r²SCAN with spin–orbit coupling run on Mg2Cd3TeS4 in #119 finished: undoped conductivity over relaxation time (a, 900 K) = 0.0026 ×10¹⁸ per Ω m s, undoped conductivity over relaxation time (c, 900 K) = 0.0018 ×10¹⁸ per Ω m s
HSE06 with spin–orbit coupling run on Te3Se4 in #12 finished: undoped conductivity over relaxation time (third, 300 K) = 44 ×10¹⁸ per Ω m s, undoped conductivity over relaxation time (third, 600 K) = 43 ×10¹⁸ per Ω m s, undoped conductivity over relaxation time (third, 900 K) = 41 ×10¹⁸ per Ω m s
HSE06 with spin–orbit coupling run on LaAsP4 in #11 finished: undoped conductivity over relaxation time (best conducting, 300 K) = 1.2e-05 ×10¹⁸ per Ω m s, undoped conductivity over relaxation time (best conducting, 600 K) = 0.017 ×10¹⁸ per Ω m s, undoped conductivity over relaxation time (best conducting, 900 K) = 0.25 ×10¹⁸ per Ω m s, undoped conductivity over relaxation time (second, 300 K) = 7.1e-06 ×10¹⁸ per Ω m s, undoped conductivity over relaxation time (second, 600 K) = 0.011 ×10¹⁸ per Ω m s, undoped conductivity over relaxation time (second, 900 K) = 0.15 ×10¹⁸ per Ω m s
r²SCAN with spin–orbit coupling run on PbS3 in #11 (remark: The undoped crystal's own electrons and holes change the coefficient by 10 μV/K or more up to 10¹⁸ per cm³ at 600 K and up to 10¹⁹ at 900 K, and the second set's often at heavier doping and lower temperature too. Those values hang on the gap, and on giving electrons and holes the same relaxation time. r2SCAN usually makes a gap too narrow. HSE06 gives these bands a gap of 0.60 eV) finished: undoped conductivity over relaxation time (third, 300 K) = 0.00029 ×10¹⁸ per Ω m s, undoped conductivity over relaxation time (third, 600 K) = 0.025 ×10¹⁸ per Ω m s, undoped conductivity over relaxation time (third, 900 K) = 0.14 ×10¹⁸ per Ω m s
r²SCAN with spin–orbit coupling run on Tl2O (thallous oxide) in #166 (remark: The undoped crystal's own electrons and holes change the coefficient by 10 μV/K or more up to 10¹⁸ per cm³ at 600 K and up to 10¹⁹ at 900 K, and the second set's often at heavier doping and lower temperature too. Those values, of which some even have their sign reversed, hang on the gap, and on giving electrons and holes the same relaxation time. r2SCAN usually makes a gap too narrow. HSE06 gives these bands a gap of 0.89 eV) finished: undoped conductivity over relaxation time (600 K) = 0.032 ×10¹⁸ per Ω m s, undoped conductivity over relaxation time (900 K) = 0.54 ×10¹⁸ per Ω m s
r²SCAN with spin–orbit coupling run on BaSr3Si2 in Pmc21 (remark: The undoped crystal's own electrons and holes change the coefficient by 10 μV/K or more up to 10¹⁹ per cm³ at 600 K and up to 10²⁰ at 900 K, and the second set's often at heavier doping and lower temperature too. Those values, of which some even have their sign reversed, hang on the gap, and on giving electrons and holes the same relaxation time. r2SCAN usually makes a gap too narrow. HSE06 gives these bands a gap of 0.56 eV) finished: undoped conductivity over relaxation time (a, 300 K) = 0.0039 ×10¹⁸ per Ω m s, undoped conductivity over relaxation time (a, 600 K) = 0.28 ×10¹⁸ per Ω m s, undoped conductivity over relaxation time (a, 900 K) = 1.4 ×10¹⁸ per Ω m s, undoped conductivity over relaxation time (b, 300 K) = 0.00054 ×10¹⁸ per Ω m s, undoped conductivity over relaxation time (b, 600 K) = 0.046 ×10¹⁸ per Ω m s, undoped conductivity over relaxation time (b, 900 K) = 0.29 ×10¹⁸ per Ω m s
HSE06 with spin–orbit coupling run on NaLi3Si6 in #62 finished: undoped conductivity over relaxation time (a, 300 K) = 0.00040 ×10¹⁸ per Ω m s, undoped conductivity over relaxation time (a, 600 K) = 0.088 ×10¹⁸ per Ω m s, undoped conductivity over relaxation time (a, 900 K) = 0.61 ×10¹⁸ per Ω m s, undoped conductivity over relaxation time (b, 300 K) = 0.00026 ×10¹⁸ per Ω m s, undoped conductivity over relaxation time (b, 600 K) = 0.069 ×10¹⁸ per Ω m s, undoped conductivity over relaxation time (b, 900 K) = 0.57 ×10¹⁸ per Ω m s
HSE06 with spin–orbit coupling run on MgCd3Te4 in I-42m finished: undoped conductivity over relaxation time (900 K) = 9.3e-05 ×10¹⁸ per Ω m s
HSE06 with spin–orbit coupling run on Hf3ZrS8 in #166 finished: undoped conductivity over relaxation time (a, 900 K) = 0.00050 ×10¹⁸ per Ω m s, undoped conductivity over relaxation time (c, 900 K) = 0.00044 ×10¹⁸ per Ω m s
r²SCAN with spin–orbit coupling run on Cd4Te3Se in #160 (remark: The undoped crystal's own electrons and holes change the coefficient by 10 μV/K or more up to 10¹⁹ per cm³ at 900 K, and the second set's often at heavier doping and lower temperature too. Those values hang on the gap, and on giving electrons and holes the same relaxation time. r2SCAN usually makes a gap too narrow. HSE06 gives these bands a gap of 0.91 eV) finished: undoped conductivity over relaxation time (a, 300 K) = 1.7e-05 ×10¹⁸ per Ω m s, undoped conductivity over relaxation time (a, 600 K) = 0.011 ×10¹⁸ per Ω m s, undoped conductivity over relaxation time (a, 900 K) = 0.12 ×10¹⁸ per Ω m s, undoped conductivity over relaxation time (c, 300 K) = 1.3e-05 ×10¹⁸ per Ω m s, undoped conductivity over relaxation time (c, 600 K) = 0.0087 ×10¹⁸ per Ω m s, undoped conductivity over relaxation time (c, 900 K) = 0.096 ×10¹⁸ per Ω m s
HSE06 with spin–orbit coupling run on Hg2BeTe3 in Cmc21 finished: undoped conductivity over relaxation time (600 K) = 0.00024 ×10¹⁸ per Ω m s, undoped conductivity over relaxation time (900 K) = 0.0094 ×10¹⁸ per Ω m s
r²SCAN with spin–orbit coupling run on hexagonal barium zirconium selenide (remark: The undoped crystal's own electrons and holes change the coefficient by 10 μV/K or more up to 10¹⁹ per cm³ at 300 K, up to 10²⁰ at 600 K and up to 10²⁰ at 900 K, and the second set's often at heavier doping and lower temperature too. Those values hang on the gap, and on giving electrons and holes the same relaxation time. r2SCAN can close a real gap. HSE06 gives these bands a gap of 0.02 eV) finished: undoped conductivity over relaxation time (a, 300 K) = 1.5 ×10¹⁸ per Ω m s, undoped conductivity over relaxation time (a, 600 K) = 4.2 ×10¹⁸ per Ω m s, undoped conductivity over relaxation time (a, 900 K) = 7.8 ×10¹⁸ per Ω m s, undoped conductivity over relaxation time (c, 300 K) = 0.78 ×10¹⁸ per Ω m s, undoped conductivity over relaxation time (c, 600 K) = 4.5 ×10¹⁸ per Ω m s, undoped conductivity over relaxation time (c, 900 K) = 11 ×10¹⁸ per Ω m s
r²SCAN with spin–orbit coupling run on ZnIn2Se3S in #1 finished: undoped conductivity over relaxation time (best conducting, 900 K) = 0.00047 ×10¹⁸ per Ω m s, undoped conductivity over relaxation time (second, 900 K) = 0.00043 ×10¹⁸ per Ω m s, undoped conductivity over relaxation time (third, 900 K) = 0.00033 ×10¹⁸ per Ω m s
r²SCAN with spin–orbit coupling run on In3AsTe3 in Cm (remark: The undoped crystal's own electrons and holes change the coefficient by 10 μV/K or more up to 10¹⁸ per cm³ at 300 K, up to 10¹⁹ at 600 K and up to 10²⁰ at 900 K, and the second set's often at heavier doping and lower temperature too. Those values, of which some even have their sign reversed, hang on the gap, and on giving electrons and holes the same relaxation time. r2SCAN usually makes a gap too narrow. HSE06 gives these bands a gap of 0.37 eV) finished: undoped conductivity over relaxation time (third, 300 K) = 0.11 ×10¹⁸ per Ω m s, undoped conductivity over relaxation time (third, 600 K) = 0.66 ×10¹⁸ per Ω m s, undoped conductivity over relaxation time (third, 900 K) = 1.4 ×10¹⁸ per Ω m s
HSE06 with spin–orbit coupling run on Ga3AsS3 in Cm finished: undoped conductivity over relaxation time (900 K) = 0.00011 ×10¹⁸ per Ω m s
HSE06 with spin–orbit coupling run on Zr3Ni4Ge4 in #71 finished: undoped conductivity over relaxation time (300 K) = 95 ×10¹⁸ per Ω m s, undoped conductivity over relaxation time (600 K) = 110 ×10¹⁸ per Ω m s, undoped conductivity over relaxation time (900 K) = 120 ×10¹⁸ per Ω m s